First-principles data

1. C14H15IO4S in P-1: r²SCAN+rVV10 magnitude of e²qQ/h at the I site 1787 MHz, highest NQR transition frequency for I 536 MHz
2. Rb3Sc2CrS6 in C2/m: DFT (r2SCAN) magnitude of e²qQ/h at the Cr site 1.11 MHz, highest NQR transition frequency for Cr 0.590 MHz
3. KBiZn4O7 in P63mc: DFT (r2SCAN) magnitude of e²qQ/h at the Bi site 11.2 MHz, highest NQR transition frequency for Bi 1.87 MHz
4. hexagonal MnN in P6_3/mmc: DFT (r2SCAN) magnitude of e²qQ/h at the N site 0.697 MHz, highest NQR transition frequency for N 0.692 MHz
5. tetragonal TiNbZn2 in P4/mmm: DFT (r2SCAN) magnitude of e²qQ/h at the Nb site 31.9 MHz, highest NQR transition frequency for Nb 5.31 MHz, EFG Vzz (Zn) -4.26 ×10²¹ V/m², asymmetry parameter η of the Zn EFG tensor 0.66, magnitude of e²qQ/h at the Zn site 12.6 MHz, highest NQR transition frequency for Zn 3.51 MHz
6. trigonal LiTlRuBr6 in P312: r²SCAN+rVV10 magnitude of e²qQ/h at the Br site 274 MHz, highest NQR transition frequency for Br 140 MHz
7. tetragonal AgZn2InS4 in I-42m: DFT (r2SCAN) magnitude of e²qQ/h at the S site 9.21 MHz, highest NQR transition frequency for S 5.05 MHz
8. LaMgPd2Ga in I-4m2: DFT (r2SCAN) magnitude of e²qQ/h at the Mg site 0.334 MHz, highest NQR transition frequency for Mg 0.100 MHz, EFG Vzz (Pd) 8.11 ×10²¹ V/m², asymmetry parameter η of the Pd EFG tensor 0.70, magnitude of e²qQ/h at the Pd site 129 MHz, highest NQR transition frequency for Pd 36.0 MHz